formula, space group, system, theory, remark, result, experimental value
CaRuO₄F, C2/m, -, PBEsol+DMFT, -, electronic heat capacity coefficient 27.048 mJ/(mol K²), -
Zr₂Ni₂In, P4/mbm, -, DFT-r2SCAN, -, distance to the convex hull 0.0 meV atom⁻¹; cohesive energy 5.16 eV atom⁻¹; DOS(EF) 0.56 per eV per atom; γ_bare 6.60 mJ/(mol K²); crystallographic density Dx 8.04 g/cm³, -
Ca₃Ag₂Ge₃, Cmcm, -, DFT-r2SCAN, -, distance to the convex hull 34 meV atom⁻¹; cohesive energy 3.51 eV atom⁻¹; DOS(EF) 0.37 per eV per atom; γ_bare 7.04 mJ/(mol K²); crystallographic density Dx 5.12 g/cm³, -
Mg(VO)₂(PO₄)₂, C2/m, -, r²SCAN+U, -, phonon entropy at 50 K 9 J/(mol K); phonon entropy at 100 K 45 J/(mol K); phonon entropy at 200 K 136 J/(mol K); phonon entropy at 298 K 222 J/(mol K); phonon entropy at 600 K 422 J/(mol K); phonon entropy at 1000 K 596 J/(mol K), -
InV(PO₄)₂, C2/m, -, r²SCAN+U, -, molar heat capacity at constant volume at 50 K 22 J/(mol K); molar heat capacity at constant volume at 100 K 71 J/(mol K); molar heat capacity at constant volume at 200 K 146 J/(mol K); molar heat capacity at constant volume at 298 K 193 J/(mol K); molar heat capacity at constant volume at 600 K 259 J/(mol K); molar heat capacity at constant volume at 1000 K 283 J/(mol K), -
ZnGaAlO₄, Imma, -, DFT-r2SCAN, -, phonon entropy at 50 K 3.5 J/(mol K); phonon entropy at 100 K 18.9 J/(mol K); phonon entropy at 200 K 62.3 J/(mol K); phonon entropy at 298 K 105.7 J/(mol K); phonon entropy at 600 K 207.2 J/(mol K); phonon entropy at 1000 K 291.2 J/(mol K), -
Ti₅Ru, P6₃/mmc, -, PBEsol+DMFT, -, electronic heat capacity coefficient 33.006 mJ/(mol K²), -
La₂AgAu, Pm, -, DFT-r2SCAN, -, distance to the convex hull 6 meV atom⁻¹; cohesive energy 4.12 eV atom⁻¹; DOS(EF) 0.65 per eV per atom; γ_bare 6.16 mJ/(mol K²); crystallographic density Dx 8.59 g/cm³; heat of formation with spin-orbit effects included -0.595 eV atom⁻¹, -
BaCa₂P₂, P-3m1, -, "a learned potential, harmonic, on a structure that the potential relaxed and DFT didn't", -, MLIP ratio of the top to the bottom of the first phonon gap (1 if gapless) 1; EZP (ML potential) 32.1 meV atom⁻¹; harmonic lattice entropy at 298 K from ML force field phonons 166.0 J/(mol K), -
open-framework Si (Si24), Cmcm, -, DFT-PBEsol, -, lowest q = 0 optical phonon frequency ν_opt (minus sign if imaginary) 54.93 1/cm; directionally averaged linear coefficient of thermal expansion (CTE) at 300 K 1.113 ×10⁻⁶ K⁻¹; average Grüneisen parameter at 300 K 0.174; heat capacity at 300 K under constant pressure 2.419 k_B per atom; entropy at 298.15 K 2.509 k_B per atom, "Si (Fd-3m): Grüneisen parameter 0.45 (298 K), heat capacity 19.7 J/(mol K) (298 K), standard entropy 18.83 J/(mol K) (298.15 K); Si (fcc, Fd-3m): linear thermal expansion coefficient 2.5 10⁻⁶/K (293 K)"
MnCo₆Al₅, Cmmm, -, DFT-r2SCAN, -, distance to the convex hull 14 meV atom⁻¹; cohesive energy 4.59 eV atom⁻¹; DOS(EF) 0.37 per eV per atom; γ_bare 10.4 mJ/(mol K²); crystallographic density Dx 6.58 g/cm³, -
Co₅RhGa₆, Cmmm, -, DFT-r2SCAN, -, distance to the convex hull 10 meV atom⁻¹; cohesive energy 4.11 eV atom⁻¹; DOS(EF) 0.28 per eV per atom; γ_bare 7.9 mJ/(mol K²); crystallographic density Dx 9.39 g/cm³, -
LuTiO₃, Pnma, -, r²SCAN+U, -, phonon entropy at 50 K 7.5 J/(mol K); phonon entropy at 100 K 26.0 J/(mol K); phonon entropy at 200 K 66.0 J/(mol K); phonon entropy at 298 K 101.5 J/(mol K); phonon entropy at 600 K 178.0 J/(mol K); phonon entropy at 1000 K 239.0 J/(mol K), -
"amorphous SiAlOxNy (Si:Al = 53:47, O:N = 50:50)", -, -, r²SCAN+rVV10, a learned potential made the glass, vibrational entropy at 300 K 1.43 k_B per atom; ZPE 102 meV atom⁻¹, -
CaWO4, I41/amd, -, DFT-PBEsol, -, lowest q = 0 optical phonon frequency ν_opt (minus sign if imaginary) 68.12 1/cm; directionally averaged linear coefficient of thermal expansion (CTE) at 300 K 7.737 ×10⁻⁶ K⁻¹; average Grüneisen parameter at 300 K 0.862; heat capacity at 300 K under constant pressure 115.68 J/(mol K); entropy at 298.15 K 143.22 J/(mol K), "CaWO4 (I41/a): heat capacity 113.23 J/(mol K) (298 K), standard entropy 126.4 J/(mol K) (single crystal, 298 K); CaWO4 (scheelite, I41/a): linear thermal expansion coefficient 14.1 10⁻⁶/K (polycrystal, 298 to 1123 K, dilatometry); CaWO4 (tetragonal, I41/a): Grüneisen parameter 1.177 (293 K, Hill average of measured adiabatic single-crystal elastic constants)"
Nb₂SiB, P6₃/mmc, -, PBEsol+DMFT, -, electronic heat capacity coefficient 4.776 mJ/(mol K²), -
NiAg₃O₆, Cmmm, -, PBEsol+DMFT, -, electronic heat capacity coefficient 3.17 mJ/(mol K²), -
NiPtAl₂, P4/mmm, -, PBEsol+DMFT, -, electronic heat capacity coefficient 4.244 mJ/(mol K²), -
Hf₃Co₈Cu, R3m, -, PBEsol+DMFT, -, electronic heat capacity coefficient 44.87 mJ/(mol K²), -
CrNi5Rh6, Cmmm, -, DFT-r2SCAN, -, distance to the convex hull 42 meV atom⁻¹; cohesive energy 4.96 eV atom⁻¹; DOS(EF) 0.96 per eV per atom; γ_bare 27.2 mJ/(mol K²); crystallographic density Dx 10.61 g/cm³, -
Sc₆InP₂S₃, C2/m, -, DFT-r2SCAN, -, distance to the convex hull 102 meV atom⁻¹; cohesive energy 5.18 eV atom⁻¹; DOS(EF) 0.34 per eV per atom; γ_bare 9.5 mJ/(mol K²); crystallographic density Dx 3.90 g/cm³, -
HfTi₄Zn₅, P4/mmm, -, DFT-r2SCAN, -, distance to the convex hull 32 meV atom⁻¹; cohesive energy 3.47 eV atom⁻¹; DOS(EF) 0.25 per eV per atom; γ_bare 5.8 mJ/(mol K²); crystallographic density Dx 7.37 g/cm³; heat of formation with spin-orbit effects included -0.228 eV atom⁻¹, -
RhPdAuBi, F-43m, -, DFT-r2SCAN, -, distance to the convex hull 118 meV atom⁻¹; cohesive energy 3.86 eV atom⁻¹; DOS(EF) 0.74 per eV per atom; γ_bare 7.00 mJ/(mol K²); crystallographic density Dx 14.41 g/cm³; heat of formation with spin-orbit effects included 0.013 eV atom⁻¹, -
Al₄P₂AsSb, P-42m, -, PET-OMAD-S (machine-learned potential), -, lowest q = 0 optical phonon frequency ν_opt (minus sign if imaginary) 76.88 1/cm; directionally averaged linear coefficient of thermal expansion (CTE) at 300 K 3.984 ×10⁻⁶ K⁻¹; average Grüneisen parameter at 300 K 0.529; heat capacity at 300 K under constant pressure 174.00 J/(mol K); entropy at 298.15 K 212.00 J/(mol K), -
GaCrS₃, Pnma, -, DFT-r2SCAN, -, molar heat capacity at constant volume at 50 K 19.5 J/(mol K); molar heat capacity at constant volume at 100 K 53.5 J/(mol K); molar heat capacity at constant volume at 200 K 95.0 J/(mol K); molar heat capacity at constant volume at 298 K 109.5 J/(mol K); molar heat capacity at constant volume at 600 K 120.5 J/(mol K); molar heat capacity at constant volume at 1000 K 123.0 J/(mol K), -
PtNi₂Ag₃O₆, C2/m, "(010) surface plane, 13.5-Å-thick slab", PBEsol+DMFT, -, electronic heat capacity coefficient 41.56 mJ/(mol K²), -
MoWPt₄Co₂, Amm2, "m/n superlattice, m = 1, n = 1", PBEsol+DMFT, -, electronic heat capacity coefficient 35.216 mJ/(mol K²), -
Ti₄NbCu₃, P4/mmm, -, PBEsol+DMFT, -, electronic heat capacity coefficient 55.776 mJ/(mol K²), -
Pt₅NiCu₆, Immm, "(001) surface plane, 5.7-Å-thick slab", PBEsol+DMFT, -, electronic heat capacity coefficient 27.83 mJ/(mol K²), -
Heusler TiNi₂Al, -, -, PBEsol+DMFT, -, electronic heat capacity coefficient 10.040 mJ/(mol K²), Sommerfeld coefficient 13.368 mJ/(mol K²) (Heusler)
Ge₃C, R3m, -, PET-OMAD-S (machine-learned potential), -, entropy at 298.15 K 98.76 J/(mol K), -
CaPd₂Ge, Pnma, -, DFT-r2SCAN, -, distance to the convex hull 0.0 meV atom⁻¹; cohesive energy 4.33 eV atom⁻¹; DOS(EF) 0.37 per eV per atom; γ_bare 3.44 mJ/(mol K²); crystallographic density Dx 7.33 g/cm³, -